Computed values

WOS2 [P4212] | hybrid DFT (HSE06) | calculated band-gap energy 1.0 eV
Mg3CdZn2O6 [P3m1], +2% biaxial strain in the (0001) plane, other dimensions held | DFT-PBE | calculated band-gap energy 0.9 eV
Li4SeBr2 [R3m, No. 160] | r2SCAN+D4 | density ρ 2.95 g/cc | energy above the lowest-energy combination of other phases 46 meV/atom
CrTi2Te4 [C2/m] | r2SCAN+rVV10 | mean atomic volume 25 A^3/atom
β-Sn-type indium monoantimonide | DFT (r2SCAN) | density ρ 7.12 g/cc | energy above the lowest-energy combination of other phases 212 meV/atom | cohesive energy 2.51 eV atom⁻¹ | N(EF) 0.38 per eV per atom [lab value: InSb (F-43m): cohesive energy 2.78 eV per atom (enthalpy of atomisation); InSb (zincblende, F-43m): density 5780 kg/m³ (298 K)]
ordered Sn0.5Ge0.5Sb2Se4 [Cm, No. 8], (010) in-plane biaxial strain of +3%, no out-of-plane cell relaxation | DFT-PBEsol | average nearest-neighbour interatomic distance 2.654 Å | min. Sb–1NN distance 2.603 Å | maximum first-shell bond length around antimony 3.373 Å
K2OsNbO6 [P4/mmm, No. 123] | DFT (r2SCAN) | site magnetic moment (max.) 1.03 Bohr magnetons | saturation magnetisation μ_0M_s 0.00 T | ferromagnetic stabilization energy relative to the lowest competing magnetic order -276.8 meV per magnetic atom
NaSnF [P4/mmm, No. 123] | r2SCAN+rVV10 | density ρ 4.53 g/cc | energy above the lowest-energy combination of other phases 350 meV/atom | cohesive energy 3.47 eV atom⁻¹ | N(EF) 0.24 per eV per atom
wurtzite GaAs [P63mc], -1.5% biaxial strain in the (0001) plane | Tersoff (force field) | elastic strain energy 4.501 meV/atom | ⟨σ∥⟩ (tension positive) -2.166 GPa
Al3AsSb2 [P3m1, No. 156], uniaxial strain ε = -3% along [0001] | PET-OMAD-S (machine-learned potential) | elastic strain energy 7.280 meV/atom | uniaxial stress (tension positive) -2.846 GPa
ZnO [P42/mnm], (110) surface, 17.6 Å film | DFT (r2SCAN) | conduction band minimum below the vacuum level 4.7 eV [lab value: ZnO (P63mc): surface electron affinity 4.2 eV (approximate value)]
SiGe [P-3m1], +2% biaxial strain in the (0001) plane | Tersoff (force field) | elastic strain energy 10.28 meV/atom | ⟨σ∥⟩ (tension positive) 3.758 GPa
LuCd2Sn [P4/mmm, No. 123] | r2SCAN+rVV10 | net magnetic moment μ 0.0 Bohr magnetons per atom
U2V3P [P6_3/mmc, No. 194] | DFT (r2SCAN) | formation energy -0.3 eV atom⁻¹
Ra3Tm4O9 [R-3, No. 148] | DFT (r2SCAN) (remark: 4f moments left out) | net magnetic moment μ 0.0 Bohr magnetons per atom
TiSi3O8 [P3m1, No. 156] | DFT-PBEsol | direction-averaged hole mass mh (harmonic mean) 1.473 m_e
Cs2KRhF6 [Fm-3m] | the Bethe-Salpeter equation (on r2SCAN's bands) | BSE-calculated electron–hole binding energy of the lowest-lying spin-singlet exciton 4.504 eV | singlet–triplet energy gap ΔEST 598.5 meV
LiSrLaCl6 [P3, No. 143] | r2SCAN+rVV10 | net magnetic moment μ 0.0 Bohr magnetons per atom
InAlO3 [R3m], -1.5% biaxial strain in the (0001) plane | rSCAN | mean atomic volume 11 A^3/atom
Ba4O3(O2) [I4mm, No. 107] | r2SCAN, of the electrons alone, at long wavelengths | optical refractive index 1.950 | birefringence magnitude 0.053
Ba4Cu2Hg2O9 [Pmmm, No. 47] | DFT (r2SCAN) | density ρ 7.25 g/cc | energy above the lowest-energy combination of other phases 74 meV/atom | cohesive energy 4.19 eV atom⁻¹ | N(EF) 0.19 per eV per atom
Sr4Ca2Au2Pb [Immm, No. 71] | DFT (r2SCAN) | density ρ 5.46 g/cc | energy above the lowest-energy combination of other phases 53 meV/atom | cohesive energy 2.94 eV atom⁻¹ | N(EF) 0.59 per eV per atom
InTe, sheet, two layers, parallel, Te over Te | PBE+D3(BJ) | bilayer binding energy 0.176 J m-2
delafossite YCuO2 [R-3m, No. 166] | PET-OMAD-S (machine-learned potential) | C44 36.03 GPa | νH 0.309
NaSbSe2 [P6_3/mmc, No. 194] | r2SCAN+rVV10 | mean atomic volume 26 A^3/atom
Sc6N2H7 [P-31m] | DFT (r2SCAN) | calculated band-gap energy 0.0 eV
NbSe2S2 [P-1, No. 2] | r2SCAN+rVV10 | density ρ 4.49 g/cc | energy above the lowest-energy combination of other phases 47 meV/atom | cohesive energy 4.35 eV atom⁻¹
ThTe3 (thorium tritelluride) [Cmcm, No. 63] | r2SCAN+rVV10, from the optical spectrum | plasma frequency of the conduction electrons 4.89 eV
omega-phase titanium, pressure: 4 GPa | DFT (r2SCAN) | bulk resistivity at room temperature 53 uOhm cm [lab value: Ti (hexagonal) at ambient pressure: resistivity 42 μΩ cm (ideal (bulk) value)]
CsZnAlF6 [Imma, No. 74] | DFT (r2SCAN) | low-frequency dielectric constant 8
CsTaO(OH)4 [Imm2, No. 44] | at 0 K, r2SCAN | max. clamped EO coefficient rij 13.79 pm/V | constant-strain EO figure of merit n³r in the most favorable direction 87.4 pm/V | maximum ratio of clamped n³r to the dielectric constant in the field direction 8.40 pm/V
LiC [Immm, No. 71], (001)-plane biaxial strain: +0.8% | PBEsol on HSE06 bands+SOC | 300 K electron mobility averaged over x, y and z 82.11 cm2/V·s | electron mobility at 300 K averaged over directions in the strained plane 77.74 cm2/V·s | μn (300 K, normal to strain plane) 90.86 cm2/V·s